NaSm3Ti2Sb2O14 (P2/c)
functional: r²SCAN
remark: 4f moments left out
net spin moment: 0.00 μB/atom

C9H13NO2S (P21)
functional: r²SCAN+rVV10
EFG V_zz (N): -9.61 ×10²¹ V/m²
EFG asymmetry (N): 0.36
absolute value of eQV_zz/h at the nitrogen nucleus: 4.75 MHz
maximum nitrogen nuclear quadrupole resonance (NQR) frequency: 3.99 MHz
EFG V_zz (S): 3.57 ×10²¹ V/m²
EFG asymmetry (S): 0.49